According to at 1064 nm, r²SCAN carried to HSE06's gap by Miller's rule, ordered PbZr0.5Ti0.5O3 [I4mm] (wavelength: 1064) has a largest phase-matchable effective SHG coefficient at 1064 nm of 0.00 pm/V, a d_eff²/n³ for phase-matched SHG at 1064 nm of 0.00 pm²/V², a powder d_eff (λ = 1064 nm) of 9.97 pm/V and a max. d_SHG (all polarizations parallel, λ = 1064 nm) of 11.79 pm/V.

According to at 1064 nm, r²SCAN carried to HSE06's gap by Miller's rule, Pb2(CO3)F2 [C2] (wavelength: 1064) has a largest phase-matchable effective SHG coefficient at 1064 nm of 4.76 pm/V, a d_eff²/n³ for phase-matched SHG at 1064 nm of 3.29 pm²/V², a powder d_eff (λ = 1064 nm) of 3.92 pm/V and a max. d_SHG (all polarizations parallel, λ = 1064 nm) of 7.84 pm/V.